Simulation summary

Formula, Space group, Case, Method, Result
Fe6GaGe, P-6m2, -, r2SCAN, gallium electric field gradient (V_zz) -0.35 ×10²¹ V/m²; EFG asymmetry parameter η at the Ga site 0.00; absolute value of the nuclear quadrupole coupling constant of gallium 1.43 MHz; highest-frequency Ga NQR line 0.713 MHz; germanium electric field gradient (V_zz) -0.46 ×10²¹ V/m²; EFG asymmetry parameter η at the Ge site 0.00
Eu2H3Cl, P-3m1, -, r2SCAN, net magnetization 1.73 T
Au2CuAgIn4Te8, Amm2, -, PBEsol, heat of formation -0.19 eV atom⁻¹
La2IrAgGe4, Amm2, -, r2SCAN, plasma energy ħω_p 3.46 eV; root-mean-square Fermi velocity 5.60 ×10⁵ m/s; product of electrical resistivity ρ and carrier mean free path λ 24.4 ×10⁻¹⁶ Ω m²; smallest principal plasma frequency 2.21 eV; maximum Drude plasma frequency 4.04 eV; best-axis ρλ 18.8 ×10⁻¹⁶ Ω m²
MgHgSn2As4, I-4, electrons, HSE06+SOC, thermopower S with 1e+18 carriers/cm³ at 600 K -194 uV/K; thermopower S with 1e+19 carriers/cm³ at 600 K -76 uV/K
BaSc2Bi2S, P4/mmm, -, r2SCAN+rVV10, ⟨ε_2^inter⟩ (800–2500 nm) 14
Y3Fe2Sn4, P-1, -, r2SCAN, iron electric field gradient (V_zz) 3.72 ×10²¹ V/m²; EFG asymmetry parameter η at the Fe site 0.53
IrCuGe4, I4/mcm, -, r2SCAN, average net Bader charge per Ir atom -0.98 e; average net Bader charge per Cu atom 0.17 e; average net Bader charge per Ge atom 0.20 e
Sr3VAsO8, R3m, -, HSE06, theoretical E_g^dir 5.782 eV
ordered In0.6Ga0.4P0.8Sb0.2, R3m, -, r2SCAN+SOC, volume 25.2 Å^3/atom
CuSnSb2, I-42d, -, r2SCAN, volume 29.5 Å^3/atom
Ge2Ga2S5, P-3m1, "-3.6% biaxial strain in the (0001) plane, other dimensions held", TASK, mean density of states in a window of roughly ±0.2 eV centred on E_F 0.116 states/eV per atom